monoclinic Ca8NiZn2 (#12) by DFT (r2SCAN) → elastic constant C44 13.7 GPa, elastic constant C55 10.1 GPa, elastic constant C66 20.1 GPa, elastic constant C15 3.8 GPa, elastic constant C25 -2.6 GPa, elastic constant C35 2.0 GPa
MnFeSi (P-62m) by DFT (r2SCAN) → elastic constant C11 301 GPa, elastic constant C12 103 GPa, elastic constant C13 135 GPa, elastic constant C33 196 GPa, elastic constant C44 114 GPa
FeRhPd2Pt2 (Pmc21) by DFT (r2SCAN) → elastic constant C11 301 GPa, elastic constant C12 193 GPa, elastic constant C13 184 GPa, elastic constant C22 327 GPa, elastic constant C23 129 GPa, elastic constant C33 359 GPa
C14H12CdN8S2 (P-1) by r2SCAN+rVV10 → elastic constant C44 11.2 GPa, elastic constant C55 8.3 GPa, elastic constant C66 7.1 GPa, elastic constant C14 -3.0 GPa, elastic constant C15 4.2 GPa, elastic constant C16 -1.6 GPa
monoclinic MoO3 (#7) by r2SCAN+rVV10 and r2SCAN → elastic constant C46 7.5 GPa
monoclinic BaTmFe4O7 (#4) by r2SCAN+U and HSE06 → elastic constant C44 46.4 GPa, elastic constant C55 33.1 GPa, elastic constant C66 48.3 GPa, elastic constant C15 -6.7 GPa, elastic constant C25 -1.6 GPa, elastic constant C35 2.5 GPa
Sc2NiIr (Fm-3m) by DFT (r2SCAN) → elastic constant C11 196 GPa, elastic constant C12 122 GPa, elastic constant C44 67.8 GPa
Sc6GaAs2S3 (C2/m) by DFT (r2SCAN) → elastic constant C46 -13.1 GPa
orthorhombic Sr2AlSi (#38) by DFT (r2SCAN) → elastic constant C11 96.2 GPa, elastic constant C12 18.9 GPa, elastic constant C13 18.8 GPa, elastic constant C22 69.2 GPa, elastic constant C23 22.4 GPa, elastic constant C33 63.4 GPa
hexagonal ErAgGe (#189) by DFT (r2SCAN) → elastic constant C11 166 GPa, elastic constant C12 53.1 GPa, elastic constant C13 63.5 GPa, elastic constant C33 168 GPa, elastic constant C44 66.7 GPa
trigonal ZrTaTe4 (#164) by r2SCAN+rVV10 → elastic constant C11 86.3 GPa, elastic constant C12 17.0 GPa, elastic constant C13 13.0 GPa, elastic constant C33 39.3 GPa, elastic constant C44 16.4 GPa, elastic constant C14 -6.1 GPa
orthorhombic TaW2 (#69) by DFT (r2SCAN) → elastic constant C44 130 GPa, elastic constant C55 124 GPa, elastic constant C66 82.7 GPa
Ru2SnP (Pmmn) by DFT (r2SCAN) → elastic constant C44 67.2 GPa, elastic constant C55 73.8 GPa, elastic constant C66 112 GPa
lindgrenite (Cu3Mo2O8(OH)2) by DFT (r2SCAN) → elastic constant C44 29.1 GPa, elastic constant C55 34.0 GPa, elastic constant C66 36.3 GPa, elastic constant C15 8.7 GPa, elastic constant C25 2.2 GPa, elastic constant C35 9.9 GPa
triclinic (N2H6)(BF4)2 (#2) by r2SCAN+rVV10 → elastic constant C24 -1.6 GPa, elastic constant C25 -1.3 GPa, elastic constant C26 1.0 GPa, elastic constant C34 2.5 GPa, elastic constant C35 8.5 GPa, elastic constant C36 -2.2 GPa
SrNi2Al3 (Cmcm) by DFT (r2SCAN) → elastic constant C11 125 GPa, elastic constant C12 78.4 GPa, elastic constant C13 37.7 GPa, elastic constant C22 156 GPa, elastic constant C23 55.5 GPa, elastic constant C33 206 GPa
monoclinic Rb6Te2O9 (#15) by DFT (r2SCAN) → elastic constant C11 44.1 GPa, elastic constant C12 20.8 GPa, elastic constant C13 22.9 GPa, elastic constant C22 48.1 GPa, elastic constant C23 21.9 GPa, elastic constant C33 52.0 GPa
orthorhombic RbV(HPO3)2 (#36) by r2SCAN+U → elastic constant C44 14.4 GPa, elastic constant C55 14.1 GPa, elastic constant C66 46.0 GPa
monoclinic V2Pd4Au3 (#12) by DFT (r2SCAN) → elastic constant C46 17.5 GPa
tetragonal Ca2ZnSbN (#123) by DFT (r2SCAN) → elastic constant C11 128 GPa, elastic constant C12 18.8 GPa, elastic constant C13 52.4 GPa, elastic constant C33 138 GPa, elastic constant C44 62.2 GPa, elastic constant C66 41.0 GPa
C6H12CaN4O9S2 (P-1) by r2SCAN+rVV10 → elastic constant C24 -5.0 GPa, elastic constant C25 -1.8 GPa, elastic constant C26 -4.5 GPa, elastic constant C34 1.1 GPa, elastic constant C35 -3.9 GPa, elastic constant C36 -1.2 GPa
orthorhombic Sr2Ni2Ag (#71) by DFT (r2SCAN) → elastic constant C11 96.9 GPa, elastic constant C12 58.1 GPa, elastic constant C13 31.9 GPa, elastic constant C22 67.8 GPa, elastic constant C23 38.4 GPa, elastic constant C33 79.4 GPa
monoclinic Ti5MnIr6 (#10) by DFT (r2SCAN) → elastic constant C11 388 GPa, elastic constant C12 154 GPa, elastic constant C13 182 GPa, elastic constant C22 409 GPa, elastic constant C23 140 GPa, elastic constant C33 368 GPa
Sr6AgN (C2/m) by r2SCAN+rVV10 → elastic constant C44 9.1 GPa, elastic constant C55 9.8 GPa, elastic constant C66 7.6 GPa, elastic constant C15 -0.9 GPa, elastic constant C25 1.6 GPa, elastic constant C35 -0.2 GPa